DFT results

1. Mn3Au11(20-1) surface (space group C2/m, monoclinic), top layer a half layer of Au, then Au, Au, Au and Mn: r2SCAN meta-GGA surface relaxation Δz of the outer Au atoms (relative to the slab center, outward positive) -0.17 Å
2. MgNiSnO4(110) surface (space group Imma, orthorhombic), top layer a half layer of Mg, then NiSnO4: r2SCAN+U surface relaxation Δz of the outer Mg atoms (relative to the slab center, outward positive) -0.84 Å
3. Cu2HfTe3 (space group C2/m), (40-1) surface, ending in Te over Cu: r2SCAN meta-GGA surface relaxation Δz of the outer Te atoms (relative to the slab center, outward positive) 0.04 Å
4. MnCoB3(131) surface (space group Cmcm, orthorhombic), top layer CoB3, then Mn: r2SCAN meta-GGA surface relaxation Δz of the outer B atoms (relative to the slab center, outward positive) -0.05 Å, surface relaxation Δz of the outer Co atoms (relative to the slab center, outward positive) -0.18 Å
5. sodium chromate (Na2CrO4) (space group Cmcm, orthorhombic), (001) face, top layer a half layer of Na, then O: r2SCAN meta-GGA surface relaxation Δz of the outer Na atoms (relative to the slab center, outward positive) -0.30 Å
6. Cs2Ge2Se5(110) surface (space group C2/c, monoclinic), top layer Se, then Cs: r2SCAN+rVV10 surface relaxation Δz of the outer Se atoms (relative to the slab center, outward positive) 0.02 Å
7. ZrTiSe4(001) surface (space group P2/m, monoclinic), top layer 2 Se, then ZrTi: r2SCAN+rVV10 surface relaxation Δz of the outer Se atoms (relative to the slab center, outward positive) 0.01 Å
8. SrZnAsF (space group P4/nmm), (101) surface, ending in Sr over ZnF: r2SCAN meta-GGA surface relaxation Δz of the outer Sr atoms (relative to the slab center, outward positive) -0.24 Å
9. Ag2CuP4O12(001) surface (space group C2/c, monoclinic), top layer Ag (out of AgPO2), then O, O, P, O, PO2 (out of AgPO2), CuO2 and AgPO2: r2SCAN meta-GGA surface relaxation Δz of the outer Ag atoms (relative to the slab center, outward positive) -0.76 Å
10. BiScO3 (space group C2/m), (001) surface, ending in O over Bi: r2SCAN meta-GGA surface relaxation Δz of the outer O atoms (relative to the slab center, outward positive) -0.08 Å
11. CaAu4Si2(010) surface (space group Cmmm, orthorhombic), top layer 2 Au, then Si: r2SCAN meta-GGA surface relaxation Δz of the outer Au atoms (relative to the slab center, outward positive) -0.18 Å
12. La3VO6(100) surface (space group Cmc2_1, orthorhombic), top layer a half layer of O, then La, a half layer of O and LaVO2: r2SCAN+U surface relaxation Δz of the outer O atoms (relative to the slab center, outward positive) -1.16 Å
13. Al2Ti7O15(010) surface (space group C2/m, monoclinic), top layer Al2Ti7O15, then Al2Ti7O15: r2SCAN meta-GGA surface relaxation Δz of the outer Al atoms (relative to the slab center, outward positive) -0.42 Å, surface relaxation Δz of the outer Ti atoms (relative to the slab center, outward positive) -0.33 Å
14. calcium strontium orthosilicate (SrCaSiO4) (space group P2_1/m, monoclinic), (001) face, top layer Sr, then O: r2SCAN meta-GGA surface relaxation Δz of the outer Sr atoms (relative to the slab center, outward positive) -0.27 Å
15. CaAl2O4 (space group P21/c), (001) surface, ending in O over 2 O: r2SCAN meta-GGA surface relaxation Δz of the outer O atoms (relative to the slab center, outward positive) -0.32 Å
16. BaCuScSeS2 (space group Cmcm), (100) surface, ending in BaCuScSeS2 over BaCuScSeS2: r2SCAN meta-GGA surface relaxation Δz of the outer Ba atoms (relative to the slab center, outward positive) 0.15 Å, surface relaxation Δz of the outer Cu atoms (relative to the slab center, outward positive) -0.22 Å, surface relaxation Δz of the outer Sc atoms (relative to the slab center, outward positive) -0.50 Å, surface relaxation Δz of the outer Se atoms (relative to the slab center, outward positive) 0.36 Å, surface relaxation Δz of the outer S atoms (relative to the slab center, outward positive) -0.09 Å
17. Sn4P3 (space group R-3m), (10-14) surface, ending in Sn over P: r2SCAN meta-GGA surface relaxation Δz of the outer Sn atoms (relative to the slab center, outward positive) -0.30 Å
18. Rb4Zr6CCl18(110) surface (space group C2/m, monoclinic), top layer Rb, then Cl and Cl: r2SCAN+rVV10 surface relaxation Δz of the outer Rb atoms (relative to the slab center, outward positive) -1.09 Å
19. CuTaO3(11-1) surface (space group C2/m, monoclinic), top layer Cu, then O: r2SCAN meta-GGA surface relaxation Δz of the outer Cu atoms (relative to the slab center, outward positive) -0.70 Å
20. MgAl2Si2 (space group P-3m1), (10-10) surface, ending in half a plane of Mg over AlSi: r2SCAN meta-GGA surface relaxation Δz of the outer Mg atoms (relative to the slab center, outward positive) -0.51 Å
21. Pd5GaP(100) surface (space group P4/mmm, tetragonal), top layer a half layer of Pd2Ga, then Pd3P: r2SCAN meta-GGA surface relaxation Δz of the outer Pd atoms (relative to the slab center, outward positive) -0.13 Å, surface relaxation Δz of the outer Ga atoms (relative to the slab center, outward positive) -0.26 Å
22. moganite (silica) (space group C2/c, monoclinic), (001) face, top layer O, then Si: r2SCAN meta-GGA surface relaxation Δz of the outer O atoms (relative to the slab center, outward positive) -0.09 Å
23. disodium cyanamide (Na2CN2) (space group C2/m, monoclinic), (001) face, top layer Na, then N: r2SCAN meta-GGA surface relaxation Δz of the outer Na atoms (relative to the slab center, outward positive) -0.07 Å
24. CaZrGeO5(10-2) surface (space group P-1, triclinic), top layer O, then O and O: r2SCAN meta-GGA surface relaxation Δz of the outer O atoms (relative to the slab center, outward positive) -0.73 Å